YVO3 [Pnma], (112) surface, slab: large; the study of adsorption in HSE06 (starting from r2SCAN's structures); HSE06-calculated hydrogen adsorption energy ΔE_H: -0.20 eV